| Formula | Symmetry | Case | Theory | Remark | Result | observed |
|---|---|---|---|---|---|---|
| hexagonal Li3P | P63/mmc | - | DFT (r2SCAN) | - | E above hull 0.0 meV/atom; energy of cohesion 2.83 eV per atom; D_calc 1.47 g/cc | density 1.43 g/cm³ (Na3As type, 298 K) |
| (01-12) magnesium carbodiimide surface | No. 166 | - | DFT (r2SCAN) | - | surface energy 0.55 J/m² | - |
| B5PAsSb3 | No. 160 | biaxially strained by +1.5% in the (10-10) plane | DFT (r2SCAN) | - | lowest zone-center optical phonon frequency (negative if imaginary) 71.67 cm^-1 | - |
| magnesium nickel oxide MgNi2O3 | No. 164 | - | r²SCAN+U | - | one-dimensional r.m.s. amplitude of vibration of magnesium atoms at 298 K 0.064 Å; one-dimensional r.m.s. amplitude of vibration of nickel atoms at 298 K 0.059 Å; one-dimensional r.m.s. amplitude of vibration of oxygen atoms at 298 K 0.066 Å | - |
| intermetallic MgZr3 | No. 139 | - | DFT (r2SCAN) | - | V/N 22.5 Å³ per atom | - |
| platinum digermanide | No. 58 | - | DFT (r2SCAN) | - | ∂Pa/∂T at constant strain at room temperature 4.0 MPa/K; temperature derivative of thermal pressure in the b direction at room temperature 3.4 MPa/K; ∂Pc/∂T at constant strain at room temperature 4.8 MPa/K | - |
| lanthanum niobium nitride La2Nb2N5 | No. 12 | - | DFT (r2SCAN) | - | elastic tensor component C44 96.3 GPa; elastic tensor component C55 55.8 GPa; elastic tensor component C66 106 GPa; elastic tensor component C15 -8.7 GPa; elastic tensor component C25 -4.6 GPa; elastic tensor component C35 12.1 GPa | - |
| intermetallic NiAu5Ga4 | No. 12 | - | DFT (r2SCAN) | - | imaginary part of the interband dielectric function at 3 eV 13; imaginary part of the interband dielectric function at 5 eV 5.5 | - |
| intermetallic SrInGa3 | No. 63 | - | DFT (r2SCAN) | - | EFG Vzz (Sr) 0.46 ×10²¹ V/m²; asymmetry parameter of the electric field gradient at Sr 0.62; Sr quadrupolar coupling magnitude 3.36 MHz; Sr NQR frequency ν_NQR (highest line) 0.541 MHz; EFG Vzz (In) -14.9 ×10²¹ V/m²; asymmetry parameter of the electric field gradient at In 0.28 | - |
| titanium niobium tungsten carbide Ti2NbWC4 | No. 194 | - | DFT (r2SCAN) | - | net magnetization 0.00 Bohr magnetons per atom | - |
| GaBF4 | No. 62 | - | DFT (r2SCAN) | - | average Bader volume per Ga atom 22.5 Å^3; average Bader volume per B atom 1.0 Å^3; average Bader volume per F atom 15.0 Å^3 | - |
| cubic GaP (110)/tetragonal Ga2AsP (112) [zincblende (110)] junction, lattice match 2 | - | - | r²SCAN+rVV10 with HSE06 band edges | not checked against measurements | valence band lineup (GaP measured from Ga2AsP) -0.37 eV; conduction band lineup (GaP measured from Ga2AsP) 0.08 eV | - |
| intermetallic Sr2MgGa4Sn3 | No. 115 | - | DFT (r2SCAN) | - | (ρλ)_max (worst transport axis) 88.0 ×10⁻¹⁶ Ω m² | - |
| MnRh2S4 | Fd-3m | - | DFT (r2SCAN) | - | net magnetization 0.00 Bohr magnetons per atom | - |
| francium lithium lutetium chloride Fr2LiLuCl6 | No. 225 | - | r²SCAN+rVV10 | - | E above hull 0.0 meV/atom; D_calc 4.97 g/cc; formation enthalpy with spin-orbit coupling -2.484 eV per atom | - |
| C5Ge4Si3 | No. 156 | - | DFT (r2SCAN) | - | V/N 12.7 Å³ per atom | - |
| Hg3SnSe2F6 | No. 164 | - | r²SCAN+rVV10 | - | E above hull 61 meV/atom; energy of cohesion 3.06 eV per atom; D_calc 6.95 g/cc; formation enthalpy with spin-orbit coupling -1.686 eV per atom | - |
| intermetallic Ca4Ag2Ga | No. 166 | - | DFT (r2SCAN) | - | elastic tensor component C11 60.0 GPa; elastic tensor component C12 23.1 GPa; elastic tensor component C13 17.9 GPa; elastic tensor component C33 54.6 GPa; elastic tensor component C44 18.8 GPa; elastic tensor component C14 2.3 GPa | - |
| intermetallic Nb14RhPt | No. 65 | - | DFT (r2SCAN) | - | orbital-resolved DOS at EF for Nb 4d (eV⁻¹ per Nb atom) 0.76; orbital-resolved DOS at EF for Rh 4d (eV⁻¹ per Rh atom) 0.39; orbital-resolved DOS at EF for Pt 5d (eV⁻¹ per Pt atom) 0.27 | - |
| potassium dysprosium sulfide KDyS2 | No. 166 | calculated at 300 K | r²SCAN+rVV10 | - | median group velocity vg of the heat carriers in the direction of maximum thermal conductivity 1.7 km/s; median lifetime of heat-carrying phonons along the direction of highest thermal conductivity 11 ps | - |
| barium indium oxide Ba4In2O7 | No. 63 | - | r²SCAN+rVV10 | - | average Bader volume per Ba atom 26.2 Å^3; average Bader volume per In atom 12.1 Å^3; average Bader volume per O atom 16.3 Å^3 | - |
| palladium silver sulfide PdAg2S | No. 63 | - | DFT (r2SCAN) | - | elastic tensor component C11 142 GPa; elastic tensor component C12 94.3 GPa; elastic tensor component C13 62.9 GPa; elastic tensor component C22 128 GPa; elastic tensor component C23 73.7 GPa; elastic tensor component C33 82.2 GPa | - |
| strontium nickel silicide Sr3Ni3Si7 | No. 38 | - | DFT (r2SCAN) | - | wavelength of the reflectance dip 490 nm; dip reflectivity R_dip 42 % | - |
| barium aluminum sulfide | No. 97 | calculated at 600 K | r²SCAN+rVV10 | - | third-order force as a percentage of the second-order force for classical thermal displacements 24; percentage contribution of four-phonon processes to the scattering of heat-carrying phonons 14; percentage of lattice thermal conductivity from wave-like tunnelling 7 | - |